DFT results

LaIrSi3 (I4mm, no. 107), biaxially strained by -2% in the (001) plane | GGA-PBEsol | strain perpendicular to the (001) plane: 1.558 %
rutile germanium(IV) oxide (P4_2/mnm, no. 136), biaxially strained by +0.5% in the (001) plane | GGA-PBE | strain perpendicular to the (001) plane: -0.297 %
GaBP2 (P-4m2, no. 115), biaxially strained by +3% in the (001) plane | GGA-PBEsol | strain perpendicular to the (001) plane: -1.955 %
LiBGeO4 (I-4, no. 82), biaxially strained by +0.8% in the (001) plane | GGA-PBEsol | strain perpendicular to the (001) plane: -0.803 %
ordered AlAs0.5Sb0.5 (P-4m2, no. 115), biaxially strained by -1% in the (001) plane | GGA-PBEsol | strain perpendicular to the (001) plane: 0.989 %
Ti2Ag (I4/mmm, no. 139), biaxially strained by +3% in the (001) plane | GGA-PBEsol | strain perpendicular to the (001) plane: -4.335 %
gamma-TiAl (P4/mmm), +1.5% biaxial strain in the (001) plane | GGA-PBEsol | strain perpendicular to the (001) plane: -1.610 %
rutile-type iridium(IV) oxide, biaxially strained by -1.2% in the (001) plane | GGA-PBEsol | strain perpendicular to the (001) plane: 0.767 %
ordered Cd0.5Zn0.5S (P-4m2, no. 115), biaxially strained by -1.2% in the (001) plane | GGA-PBEsol | strain perpendicular to the (001) plane: 1.544 %
titanium diantimonide (I4/mcm, no. 140), biaxially strained by +1.5% in the (001) plane | GGA-PBEsol | strain perpendicular to the (001) plane: -1.218 %
PbTiO3 (P4mm), +3% biaxial strain in the (001) plane | GGA-PBEsol | strain perpendicular to the (001) plane: -5.212 %
NbSiAs (P4/nmm, no. 129), biaxially strained by -1.2% in the (001) plane | GGA-PBEsol | strain perpendicular to the (001) plane: 0.611 %
ScAlN2 (P-4m2), -0.8% biaxial strain in the (001) plane | GGA-PBEsol | strain perpendicular to the (001) plane: 0.985 %
sodium zinc antimonide (P4/nmm, no. 129), biaxially strained by -2% in the (001) plane | GGA-PBEsol | strain perpendicular to the (001) plane: 1.452 %
AlB2N3 (I-4m2, no. 119), biaxially strained by -0.8% in the (001) plane | GGA-PBEsol | strain perpendicular to the (001) plane: 0.452 %